| Formula | Symmetry | Functional | Result |
|---|---|---|---|
| Ca$_4$Co$_8$GaGe$_7$K | I4mm | r2SCAN+rVV10 | exfoliation energy 31.7 meV Å⁻²; exfoliation energy excluding the vdW contribution 22.2 meV Å⁻² |
| InBr3 | R-3 | r2SCAN+rVV10 | exfoliation energy 11.7 meV Å⁻²; energy per atom required to isolate a layer from the bulk 57 meV per atom; monolayer ionization energy 7.63 eV; 1L electron affinity 4.04 eV |
| C$_{14}$H$_{11}$O$_4$Rb | C2/c | r2SCAN+rVV10 | exfoliation energy 12.1 meV Å⁻²; energy per atom required to isolate a layer from the bulk 9 meV per atom; monolayer ionization energy 5.47 eV; 1L electron affinity 1.63 eV; overall nucleus-to-nucleus thickness of the 2D sheet 13.88 angstrom |
| Te$_5$Y | Cmcm | r2SCAN+rVV10 | exfoliation energy 16.9 meV Å⁻²; energy per atom required to isolate a layer from the bulk 77 meV per atom; N(E$_F$) of the monolayer 0.26 per eV per atom; work function W of the 2D sheet 5.40 eV; overall nucleus-to-nucleus thickness of the 2D sheet 6.40 angstrom |
| Ba$_2$CuPt | R3m | r2SCAN+rVV10 | exfoliation energy 34.4 meV Å⁻²; energy per atom required to isolate a layer from the bulk 148 meV per atom; N(E$_F$) of the monolayer 0.79 per eV per atom; work function W of the 2D sheet 2.86 eV; overall nucleus-to-nucleus thickness of the 2D sheet 3.97 angstrom |
| CuGa$_2$O$_{12}$Se$_4$ | P2$_1$/c | r2SCAN+U+rVV10 | exfoliation energy 20.1 meV Å⁻² |
| NPdSr$_6$ | C2/m | r2SCAN+rVV10 | exfoliation energy 49.7 meV Å⁻²; energy per atom required to isolate a layer from the bulk 302 meV per atom; N(E$_F$) of the monolayer 0.56 per eV per atom; work function W of the 2D sheet 2.77 eV; M$_{tot}$ (monolayer) 0.59 μB per formula unit |
| Te$_5$Ti | Cm | r2SCAN+rVV10 | exfoliation energy 19.3 meV Å⁻²; energy per atom required to isolate a layer from the bulk 86 meV per atom; vacuum level difference between the two sides of the monolayer 0.04 eV |
| Mn2Br3F | C2/m | r2SCAN+U+rVV10 | exfoliation energy 8.7 meV Å⁻²; energy per atom required to isolate a layer from the bulk 33 meV per atom; E$_{exf}$ (lower-energy stacking) 10.3 meV Å⁻²; monolayer ionization energy 6.79 eV |
| PaS$_4$Sb | C2/m | r2SCAN+rVV10 | exfoliation energy 15.3 meV Å⁻²; energy per atom required to isolate a layer from the bulk 70 meV per atom; E$_{exf}$ (lower-energy stacking) 15.8 meV Å⁻² |
| RhS$_4$Sn | P2/m | r2SCAN+rVV10 | exfoliation energy 27.6 meV Å⁻²; energy per atom required to isolate a layer from the bulk 105 meV per atom; E$_{exf}$ (lower-energy stacking) 32.6 meV Å⁻²; N(E$_F$) of the monolayer 0.57 per eV per atom; work function W of the 2D sheet 6.67 eV |
| CrTiV2O10 | P-4m2 | r2SCAN+rVV10 | exfoliation energy 22.5 meV Å⁻²; energy per atom required to isolate a layer from the bulk 69 meV per atom; monolayer ionization energy 8.24 eV; 1L electron affinity 6.51 eV; overall nucleus-to-nucleus thickness of the 2D sheet 2.11 angstrom |
| Sr2CoRhSi2 | P-4m2 | r2SCAN+rVV10 | exfoliation energy 54.7 meV Å⁻²; energy per atom required to isolate a layer from the bulk 144 meV per atom; N(E$_F$) of the monolayer 0.83 per eV per atom; work function W of the 2D sheet 2.80 eV; overall nucleus-to-nucleus thickness of the 2D sheet 5.30 angstrom |
| Ga$_2$Mn$_2$S$_5$ | P$\bar{3}$m1 | r2SCAN+rVV10 | exfoliation energy 16.3 meV Å⁻²; energy per atom required to isolate a layer from the bulk 21 meV per atom; monolayer ionization energy 4.68 eV; 1L electron affinity 3.75 eV |
| Nb$_2$PtS$_6$ | C2/m | r2SCAN+rVV10 | exfoliation energy 23.1 meV Å⁻²; energy per atom required to isolate a layer from the bulk 77 meV per atom; N(E$_F$) of the monolayer 0.13 per eV per atom; single-layer band overlap 0.51 eV; work function W of the 2D sheet 5.74 eV |
| molybdenum sulfide selenide (MoSeS) | P$\bar{3}$m1 | r2SCAN+rVV10 | exfoliation energy 22.9 meV Å⁻²; energy per atom required to isolate a layer from the bulk 69 meV per atom; vacuum level difference between the two sides of the monolayer 0.74 eV; overall nucleus-to-nucleus thickness of the 2D sheet 3.21 angstrom |
| Ta$_2$Te$_3$ | C2/m | r2SCAN+D4 | exfoliation energy 17.2 meV Å⁻²; exfoliation energy excluding the vdW contribution 5.19 meV Å⁻² |
| Ge3Se4 | R-3m | r2SCAN+rVV10 | exfoliation energy 21.8 meV Å⁻²; exfoliation energy excluding the vdW contribution 5.82 meV Å⁻² |
| IrS$_4$Ta | Pmn2$_1$ | r2SCAN+rVV10 | exfoliation energy 21.2 meV Å⁻²; energy per atom required to isolate a layer from the bulk 69 meV per atom; monolayer ionization energy 6.14 eV; 1L electron affinity 5.40 eV |
| Pd$_5$SnTe$_2$ | I4/mmm | r2SCAN+rVV10 | exfoliation energy 34.5 meV Å⁻²; energy per atom required to isolate a layer from the bulk 69 meV per atom; N(E$_F$) of the monolayer 0.41 per eV per atom; work function W of the 2D sheet 4.52 eV; overall nucleus-to-nucleus thickness of the 2D sheet 7.34 angstrom |
| Bi$_2$SSe$_2$ | R3m | r2SCAN+rVV10 | exfoliation energy 18.2 meV Å⁻²; energy per atom required to isolate a layer from the bulk 53 meV per atom; vacuum level difference between the two sides of the monolayer 0.35 eV |
| GaGePo | R$\bar{3}$m | r2SCAN+rVV10 | exfoliation energy 17.2 meV Å⁻²; energy per atom required to isolate a layer from the bulk 42 meV per atom; monolayer ionization energy 4.81 eV |
| Ca2LaCu2Ge2 | R-3m | r2SCAN+rVV10 | exfoliation energy 51.8 meV Å⁻²; energy per atom required to isolate a layer from the bulk 114 meV per atom; N(E$_F$) of the monolayer 0.55 per eV per atom; work function W of the 2D sheet 2.96 eV; M$_{tot}$ (monolayer) 1.05 μB per formula unit |
| CuS$_4$Ta$_2$ | P3m1 | r2SCAN+D4 | exfoliation energy 19.71 meV Å⁻² |
| AgCl$_6$Sb | C2/m | r2SCAN+rVV10 | exfoliation energy 13.2 meV Å⁻²; energy per atom required to isolate a layer from the bulk 63 meV per atom; monolayer ionization energy 6.97 eV |
| CrVO2(OH)2 | C2/m | r2SCAN+rVV10 | exfoliation energy 89.5 meV Å⁻² |
| V3Se3I | P3m1 | r2SCAN+D4 | exfoliation energy 18.0 meV Å⁻² |